Simulation summary

* RbAgH2Br4 [I222]: r2SCAN+rVV10 calculated band gap 3.39 eV
* Cs3TaS2Se2 [Fmm2]: GGA-PBEsol shear modulus (Hill average) 5.93 GPa, Young's modulus (Hill average) 15.80 GPa, Poisson's ratio (Hill average) 0.331, longitudinal speed of sound in a polycrystal 2.304 km/s, transverse speed of sound in a polycrystal 1.157 km/s
* Y6CuSe3S2 [C2/m, monoclinic]: r²SCAN shear modulus 47.5 GPa, Young's modulus 118 GPa, Poisson ratio 0.24, density 5.39 g/cm³, hydrostatic bulk modulus 76.9 GPa, universal anisotropy index 0.75
* RuSbO4 [P21/c, monoclinic]: r²SCAN isochoric specific heat at 298 K 0.379 J/(g K)
* Sr6Te3SeS2 [C2/m, monoclinic]: r2SCAN+rVV10 rms displacement at 298 K (Sr, a) 0.102 Å, rms displacement at 298 K (Sr, b) 0.102 Å, rms displacement at 298 K (Sr, c) 0.102 Å, rms displacement at 298 K (Te, a) 0.100 Å, rms displacement at 298 K (Te, b) 0.100 Å, rms displacement at 298 K (Te, c) 0.098 Å
* SnTaO3 [C2, monoclinic], Sn vacancy, at (0, 0.33, 0) on Wyckoff site 2a, growth optimized to form this defect: r2SCAN with HSE06 band edges (remark: further charges may be stable; From another starting structure this defect rearranged the whole cell, so a lower form exists, its energies are upper limits, and its levels may be wrong) formation energy with Fermi level in mid gap 0.86 eV
* Sr2MnZrS5 [Cmc21], at 600 K: r²SCAN median speed (heat carriers along the worst direction) 1.6 km/s, median lifetime (heat carriers along the worst direction) 5.4 ps
* Sr7CaCo3Fe5O24 [Cm, monoclinic]: r2SCAN+U states at the Fermi level 0.11 per eV per atom